We ran r2SCAN with HSE06 band edges on an O vacancy defect (Vac_O) in wolframite-type ZnWO4 (Wyckoff site 4g, x = 0.28, y = 0.39, z = 0.06, growth conditions minimizing the defect's E_form) (remark: further charges may be stable) and found that its formation energy (E_F = E_g/2) is -0.05 eV.

We ran r2SCAN with HSE06 band edges on O on S's site in IrS2 (Pnma) (site 4c at 0.49 0.25 0.72, in the growth that favours it most) and found that its formation energy (E_F = E_g/2) is 0.91 eV.

When Pr at the La position (Pr_La) in Cu1 La3 S7 Si1 (P63) (optimal growth conditions for forming the defect) is calculated with r2SCAN with HSE06 band edges, the formation energy (E_F = E_g/2) is 0.00 eV.

When Sn at the Bi position (Sn_Bi) in Bi1 In1 S3 (Pnma) (optimal growth conditions for forming the defect) is calculated with r2SCAN+rVV10 with HSE06 band edges (remark: further charges may be stable), the formation energy (E_F = E_g/2) is 0.61 eV.

We ran r2SCAN with HSE06 band edges on interstitial Ca in Ca3WO6 (P21/c) (in the growth that favours it most) (remark: further charges may be stable) and found that its formation energy (E_F = E_g/2) is 1.15 eV.

When Al on Zr's site in SrZr(PO4)2 (P-1) (in the growth that favours it most) is calculated with r2SCAN with HSE06 band edges (remark: further charges may be stable), the formation energy (E_F = E_g/2) is 0.39 eV.

When Nd on Ga's site in GaPoBr (P21/c) (in the growth that favours it most) is calculated with r2SCAN+rVV10 with HSE06 band edges, the formation energy (E_F = E_g/2) is 2.04 eV.

When Y vacancy in 2H-YCuO2 (P63/mmc) (in the growth that favours it most) is calculated with r2SCAN with HSE06 band edges (remark: further charges may be stable), the formation energy (E_F = E_g/2) is 1.97 eV.

We ran r2SCAN with HSE06 band edges on a Sn self-interstitial (Sn_i) in S3 Sn1 Sr1 (Pnma) (optimal growth conditions for forming the defect) (remark: further charges may be stable) and found that its formation energy (E_F = E_g/2) is 2.42 eV.

When a Cu self-interstitial (Cu_i) in enargite Cu3AsS4 (optimal growth conditions for forming the defect) is calculated with r2SCAN with HSE06 band edges, the formation energy (E_F = E_g/2) is 1.60 eV.

When a Bi self-interstitial (Bi_i) in Bi2 La4 O9 (P1) (optimal growth conditions for forming the defect) is calculated with r2SCAN with HSE06 band edges (remark: further charges may be stable), the formation energy (E_F = E_g/2) is 1.00 eV.

We ran r2SCAN with HSE06 band edges on Zr at the La position (Zr_La) in hexagonal La2O3 (optimal growth conditions for forming the defect) (remark: further charges may be stable) and found that its formation energy (E_F = E_g/2) is -0.50 eV.

We ran r2SCAN+rVV10 with HSE06 band edges on F on S's site in Sb8Se3S9 (P-1) (site 2i at 0.06 0.06 0.38, in the growth that favours it most) (remark: further charges may be stable) and found that its formation energy (E_F = E_g/2) is 0.31 eV.

When a Pt antisite on the Sn site (Pt_Sn) in Pt2 S6 Sn1 (C2/m) (optimal growth conditions for forming the defect) is calculated with r2SCAN+rVV10 with HSE06 band edges, the formation energy (E_F = E_g/2) is 0.06 eV.

We ran r2SCAN with HSE06 band edges on Cl at the Se position (Cl_Se) in Bi1 Ru1 Se1 (P21/c) (optimal growth conditions for forming the defect) (remark: further charges may be stable) and found that its formation energy (E_F = E_g/2) is 1.36 eV.